Simulation summary

compound  space group  method  magnetic moment [μ_B/atom]
Sc2MnRu2Sn  C2/m  PBEsol  0.46
Zr4CoRu3  P4/mmm  r2SCAN  0.16